Task: estimate the OFR2 result for rhombohedral Fe₅Co₂ in R3̄m, no. 166.
Answer: unit-cell volume (hexagonal axes, Z = 3) 234.4 Å³ and volume per atom 11.16 Å³

Task: estimate the HSE06 result for hexagonal dihafnium sulfide (Hf₂S) in P6₃/mmc, no. 194.
Answer: unit-cell volume (6 atoms) 116.3 Å³

Task: estimate the SevenNet-l3i5 (machine-learned potential) result for MnFeCo3Ni3 in C2/m.
Answer: unit-cell volume 176.9 Å³, number of atoms in the cell 16 and volume per atom 11.06 Å³

Q: What does r2SCAN give for cubic AgAuCd₂ in Fm3̄m, no. 225?
A: The unit-cell volume is 299.5 Å³ and the number of atoms in the cell is 16.

Task: estimate the r2SCAN result for tetragonal InGdPtGe₂ in I4̄m2, no. 119.
Answer: unit-cell volume (Z = 2) 201.8 Å³

Task: estimate the r2SCAN result for orthorhombic Sr₂Mn₄PbGe₃ in Amm2, no. 38 (remark: doubtful: it relaxed to a cell whose proportions differ from the given one's by over 8%).
Answer: unit-cell volume (20 atoms) 448.4 Å³

Q: What does PBE give for Ti2CSn MAX phase in P63/mmc?
A: The unit-cell volume (8 atoms) is 120.5 Å³ and the volume per atom is 15.07 Å³.

Task: estimate the rVV10 result for PdV2S2Se4 in C2/m.
Answer: unit-cell volume (18 atoms) 359.9 Å³

Q: What does WC give for orthorhombic digold trioxide (Au₂O₃) in Fdd2, no. 43?
A: The unit-cell volume (Z = 8) is 519.1 Å³.

Task: estimate the PBE result for tetragonal CaCdHg₆S₈ in P4̄2m, no. 111.
Answer: unit-cell volume (16 atoms) 438.5 Å³

Q: What does r2SCAN give for tetragonal PtTe₃ in P4/mmm, no. 123?
A: The unit-cell volume (4 atoms) is 103.9 Å³.

Q: What does PBEsol give for monoclinic AlIn₃NP₂As in Pm, no. 6?
A: The unit-cell volume (8 atoms) is 171.5 Å³ and the volume per atom is 21.44 Å³.